At the PET-OMat-S (machine-learned potential) level, rhombohedral Hg$_2$Cd$_3$STe$_4$ (R3m) shows a cell volume V (hexagonal axes) of 1034 Å³ and a number of formula units Z of 3.
At the r²SCAN+rVV10 level, monoclinic InLuRb$_2$Br$_6$ (P2$_1$/c) shows a unit cell volume of 715.6 Å³, a number of formula units Z of 2 and a volume per atom of 35.78 Å³.
According to r²SCAN, ScAs (P63/mmc) has a cell volume V of 84.79 Å³ and a number of atoms in the cell of 4.
According to PET-OMat-S (machine-learned potential), triclinic titanium trialuminide (P$\bar{1}$) has a volume of the conventional unit cell of 63.37 Å³ and a number of atoms in the cell of 4.
At the MACE-MPA-0 (machine-learned potential) level, tetragonal Al$_2$CuAg$_2$Ir (P$\bar{4}$m2) shows a cell volume (6 atoms) of 109.5 Å³.
At the Stillinger-Weber (force field) level, trigonal Hg$_6$S$_5$Se (P31m) shows a conventional cell volume (12 atoms) of 307.3 Å³ and a volume per atom of 25.61 Å³.
According to PBEsol+D3(BJ), tetragonal CuLiF$_2$ (P4/mmm) (remark: doubtful: it relaxed to a cell whose proportions differ from the given one's by over 8%) has a unit cell volume of 40.06 Å³, a number of formula units Z of 1 and a volume per atom of 10.02 Å³.
According to r²SCAN, hexagonal palladium silicide has a conventional cell volume (9 atoms) of 127.4 Å³.
According to r²SCAN+rVV10, orthorhombic In$_5$Ba$_2$As$_5$ (Pnma) has a volume of the conventional unit cell of 1360 Å³, a number of atoms in the cell of 48 and a volume per atom of 28.33 Å³.
At the HSE06 level, CdCl2-type NiCl2 (R-3m) shows a conventional cell volume (hexagonal axes) of 210.2 Å³ and a number of atoms in the cell of 9.
At the RPBE level, AgSn2 (I4/mmm) shows a volume of the conventional unit cell (Z = 2) of 151.2 Å³.
At the MACE-MPA-0 (machine-learned potential) level, rhombohedral NbTaLiCsO$_6$ (R3m) shows a volume of the unit cell (hexagonal axes) of 424.6 Å³ and a number of formula units Z of 3.
According to AM05, orthorhombic VTiZrSi$_3$ (Amm2) has a conventional cell volume of 181.2 Å³ and a number of formula units Z of 2.
At the r²SCAN level, orthorhombic SiGe (Imm2) shows a unit cell volume (12 atoms) of 255.8 Å³.
According to MACE-MPA-0 (machine-learned potential), monoclinic Zr$_3$HfB$_4$ (Cm) has a unit cell volume of 212.7 Å³ and a number of formula units Z of 2.
At the r²SCAN level, orthorhombic CoScSi$_2$ (Pnma) shows a unit cell volume of 221.1 Å³ and a number of atoms in the cell of 16.
According to rVV10, monoclinic Ga$_2$In$_2$SSe$_3$ (Cm) has a volume of the conventional unit cell of 435.4 Å³ and a number of atoms in the cell of 16.
According to r²SCAN, chalcopyrite copper aluminum disulfide has a volume of the unit cell (16 atoms) of 293.1 Å³ and a volume per atom of 18.32 Å³.
According to r²SCANh, monoclinic Al$_2$AgLiS$_4$ (Pc) has a unit cell volume of 329.3 Å³ and a number of atoms in the cell of 16.
According to r²SCAN+rVV10, trigonal Sn$_4$BiTe$_7$ (P$\bar{3}$m1) has a volume of the conventional unit cell (12 atoms) of 389.3 Å³.
According to PET-MAD-S 1.6 (machine-learned potential), rutile-type ruthenium dioxide has a cell volume V of 62.40 Å³, a number of atoms in the cell of 6 and a volume per atom of 10.40 Å³.
According to HSE06+D3, schreibersite (triiron phosphide) has a cell volume of 369.3 Å³ and a number of formula units Z of 8.
According to r²SCAN+rVV10, hexagonal AlInMgAs$_2$Te (P6$_3$mc) has a unit cell volume (Z = 6) of 992.2 Å³ and a volume per atom of 27.56 Å³.
According to r²SCAN, hexagonal Mn$_3$ZrB$_2$ (P6/mmm) has a volume of the conventional unit cell of 68.22 Å³ and a number of atoms in the cell of 6.